Simulation summary

Formula  Symmetry  Theory  Remark  Maximum local magnetic moment [μB]  μ0M [T]  Magnitude of the spin polarisation of the Fermi-level density of states [%]  FM stabilisation energy against the most favourable competing order [meV per magnetic atom]
NiBa2Se  #63  r2SCAN  the magnetic order is undecided  0.30  0.01  7  -0.1